Computed values

We ran PET-OMAD-S (machine-learned potential) on monoclinic InAl4As3Sb2 in Cm and found that its cell volume V is 527.6 Å³ and its number of formula units Z is 2.
We ran GAM on cubic cerium monoxide in Fm-3m and found that its cell volume V (Z = 4) is 134.4 Å³.
We ran EAM (force field) on tetragonal FeCo2Pd in P4mm and found that its cell volume V is 49.14 Å³ and its number of atoms in the cell is 4.
When monoclinic Cr2ZnGe in P21/m is calculated with r2SCAN meta-GGA, the cell volume V is 119.4 Å³, the number of formula units Z is 2 and the volume per atom is 14.92 Å³.
When monoclinic Sr2ZnO2Br2 in C2/m is calculated with r2SCAN meta-GGA, the cell volume V is 307.6 Å³ and the number of atoms in the cell is 14.
We ran r2SCAN meta-GGA on Zr6In4C3H2 in P-3m1 and found that its cell volume V (15 atoms) is 255.3 Å³.
We ran DFT (PBEsol) on tetragonal Ru2GeSn in P4/mmm and found that its cell volume V is 59.66 Å³ and its number of formula units Z is 1.
When tetragonal SmY2O4Cl in P4/mmm is calculated with SevenNet-0 (machine-learned potential), the cell volume V is 141.2 Å³ and the number of atoms in the cell is 8.
When orthorhombic CaNi14FeO16 in Cmmm is calculated with r2SCAN+U, the cell volume V is 605.4 Å³ and the number of atoms in the cell is 64.
We ran DFT (PBEsol) on monoclinic BeCdZn2Te4 in Cm and found that its cell volume V (Z = 2) is 444.7 Å³.
We ran DFT (PBE) on hexagonal LuYIr6B4 in P6/mmm and found that its cell volume V (Z = 1) is 161.9 Å³.
We ran DFT (PBEsol) on triclinic In4N2PAs in P1 and found that its cell volume V is 165.6 Å³ and its number of atoms in the cell is 8.